DFT results

compound & symmetry & system & functional & remark & result & lab value \\
\hline
Cu7S4 & P-43m & (110) surface & r²SCAN & - & surface energy 0.30 J/m² & - \\
MnCo2Al5 & I4/mmm & - & GGA-PBEsol & - & density of states within about 0.2 eV of the Fermi level 0.417 states/eV per atom; spin polarisation near the Fermi level 37.32 %; largest spin moment on one atom 2.127 μB & - \\
AlInAs2 (100) [zincblende (110)]/InP (110) interface & - & - & r²SCAN+rVV10 & not checked against measurements & valence offset (film less substrate) 0.22 eV; conduction offset (film less substrate) 0.30 eV & - \\
Rb2NaAl3F12 & P21/m & 300 K & r²SCAN & - & lattice thermal conductivity within one 100 nm grain (a) 1.1 W/(m K); lattice thermal conductivity within one 100 nm grain (b) 1.9 W/(m K); lattice thermal conductivity within one 100 nm grain (c) 1.4 W/(m K) & - \\
Ba2CdPaS5 & Cmc21 & - & r²SCAN+rVV10 & - & largest spin moment within a sphere 0.92 μB & - \\
InTeI & P21/c & - & r²SCAN+rVV10 & - & formation energy -0.53 eV per atom & - \\
Fe2Co2PtNi & P-3m1 & - & GGA-PBEsol & - & lattice constant a 4.034 Å; lattice constant c 4.955 Å; density 11.49 g/cm³; mean distance to the nearest neighbour 2.393 Å; shortest distance between two atoms 2.351 Å & - \\
Tl7Sb2 & Im-3m & - & r²SCAN+rVV10 & - & states at Fermi level with spin-orbit coupling 0.38 per eV per atom & - \\
HgxMg1−xTe (x = 0.375)/CdTe heterojunction on a (001) CdTe substrate & - & - & HSE06+SOC & - & electron barrier from the first layer into the second 0.013 eV; hole barrier from the first layer into the second -0.165 eV; theoretical first layer's gap 1.418 eV; theoretical second layer's gap 1.266 eV & - \\
TaCrP & P-62m & - & GGA-PBEsol & - & elastic constant C13 219.2 GPa; elastic constant C33 338.1 GPa; elastic constant C44 168.5 GPa; largest spin moment on one atom 0.169 μB; Poisson's ratio (Hill average) 0.298; longitudinal speed of sound in a polycrystal 6.186 km/s & - \\
Ba3In2NpO9 & P-3m1 & - & r²SCAN+U & - & field gradient Vzz (In) 1.50 ×10²¹ V/m²; field gradient's asymmetry (In) 0.01; quadrupole coupling size (In) 28.1 MHz; highest NQR line (In) 4.68 MHz & - \\
RhPdO2 & R-3m & uniaxial strain ∥ [11-20]: -1% & HSE & without LO-TO splitting & highest zone-center phonon frequency 711 cm⁻¹ & unstrained RhPdO2 (delafossite, R-3m): highest zone-centre phonon = 664 cm⁻¹ (A1g, highest of Raman-active modes only, Raman scattering) \\
ScMgPtGa & F-43m & - & r²SCAN & - & permittivity at 633 nm (ε1) -4.0; permittivity at 633 nm (ε2) 8.3 & - \\
Bi5Se8 & F-43m & - & r²SCAN+rVV10 & - & electrons per atom (filled shells, Bi 6s) 1.9; band centre from the Fermi level (filled shells, Bi 6s) -10.32 eV; electrons per atom (filled shells, Bi 6p) 2.3; electrons per atom (filled shells, Se 4p) 4.5; band centre from the Fermi level (filled shells, Se 4p) -2.09 eV & - \\
Ag4B9Se9 & P-1 & - & r²SCAN & - & electron density of states mass 0.49 m_e; effective density of conduction states at 300 K 8.7e+18 per cm³; distance to the next conduction band 0.68 eV; hole mass 0.80 m_e; hole density of states mass 0.90 m_e; effective density of valence states at 300 K 2.1e+19 per cm³ & - \\
C26H28N4O2 & P21/c & under 1 GPa & DFT-LDA & - & theoretical smallest direct gap 1.963 eV & - \\
Sc3Ru2Cu & P4/mmm & - & r²SCAN & - & interband ε2 (0.5 eV) 65; interband ε2 (0.75 eV) 36; interband ε2 (1 eV) 22; interband ε2 (1.25 eV) 19; interband ε2 (1.5 eV) 16; interband ε2 (2 eV) 13 & - \\
Mn0.733Ga0.267Ni & Pm-3m & random alloy & r²SCAN & The cell didn't keep the structure that is given, since it was strained by 5%, so its values are those of a distorted form & volume 12.2 Å³ per atom & - \\
SmCoGa2 & Cmmm & - & r²SCAN & 4f moments left out & log moment slope with log volume 1.93; hydrostatic bulk modulus 93.2 GPa & - \\
GdCuMnGe2 & I-4m2 & - & PET-OMat-S (machine-learned potential) & - & elastic constant C44 58.50 GPa; Poisson's ratio (Hill average) 0.258; longitudinal speed of sound in a polycrystal 4.403 km/s; transverse speed of sound in a polycrystal 2.513 km/s; elastic Debye temperature 319.9 K & - \\
AlInN2 (010) [wurtzite (10-10)] on a Sr2Si (100) substrate & - & - & r²SCAN+rVV10 & - & work of separation 1.99 J/m²; shortest distance across 2.44 Å; interface dipole 2.07 eV & - \\
HfTiMoCu & P4mm & - & PET-OMat-S (machine-learned potential) & - & lowest optical phonon at the zone centre (negative if imaginary) 93.11 cm⁻¹ & - \\
MgZnO2 & P3m1 & superlattice period 3 + 3 & GGA-PBEsol & - & mean lattice thermal conductivity at 300 K 28.46 W/(m K); lattice thermal conductivity across the c axis at 300 K 35.96 W/(m K); lattice thermal conductivity along the c axis at 300 K 13.46 W/(m K); mean lattice thermal conductivity at 300 K with a single isotope of each element 30.78 W/(m K) & - \\
NaLiPuS3 & P21/m & - & r²SCAN & - & energy above hull 32 meV/atom; cohesive energy 4.11 eV/atom; density 4.73 g/cm³ & - \\
LiAmCl4 & I41/a & - & r²SCAN & - & electrons per atom (filled shells, Am 6d) 1.7; electrons per atom (filled shells, Am 5f) 6.2; band centre from the valence band top (filled shells, Am 5f) -0.64 eV; electrons per atom (filled shells, Cl 3p) 5.4; band centre from the valence band top (filled shells, Cl 3p) -2.39 eV & - \\
(0001)-oriented ScAl2Ge2 surface & P-3m1 & - & r²SCAN & - & surface energy 0.85 J/m² & - \\
Bi2STeI2 & Pm & sheet, 2 layers & r²SCAN+D3(BJ) & - & cleavage energy 0.23 J/m² & - \\
Y2GeSe & I41/amd & - & r²SCAN+rVV10 & - & formation energy -1.66 eV per atom & - \\
tungsten disilicide (WSi2) & Pnma & (001) biaxial strain, ε∥ = +1.6%, ε⊥ = 0 & r²SCAN & - & theoretical band gap 0.00 eV & WSi2 (hexagonal, P6222): band gap = 0.4 eV (film, resistivity vs temperature) \\
(101)-oriented TaGa3 surface & I4/mmm & terminated by a half layer of Ga, with Ga and Ta beneath & r²SCAN & - & outer atoms move out from slab middle (Ga) -0.16 Å & - \\
ScMgGa4 & Immm & - & r²SCAN & - & theoretical band gap 0.00 eV & - \\
monazite-type lead selenate & - & - & r²SCAN & - & field gradient Vzz (Pb) 3.83 ×10²¹ V/m²; field gradient's asymmetry (Pb) 0.25; field gradient Vzz (Se) 1.90 ×10²¹ V/m²; field gradient's asymmetry (Se) 0.78 & - \\